Calculated properties

| crystal | space group | theory | result |
|---|---|---|---|
| Ag₂Zn₃F₈ | No. 12 | r²SCAN | √⟨u²⟩ per Cartesian component for Ag at 0 K 0.051 angstrom; √⟨u²⟩ per Cartesian component for Zn at 0 K 0.048 angstrom; √⟨u²⟩ per Cartesian component for F at 0 K 0.069 angstrom |
| Cs2FeCuH6 | P-3m1 | r2SCAN + SOC | orbital moment of Fe with magnetisation in the [0.50 1 0.96] direction 0.029 μ_B; orbital moment of Fe for a-axis magnetisation 0.009 μ_B |